First-principles data

compound & space group & case & method & root-mean-square displacement of Cu along one axis at 0 K by HSE06 [Å] & root-mean-square displacement of Cu along one axis at 298 K by HSE06 [Å] \\
\hline
sulvanite Cu3VS4 & #215 & element: Cu & harmonic phonons in HSE06 (as a correction to r2SCAN's) & 0.0506 & 0.118 \\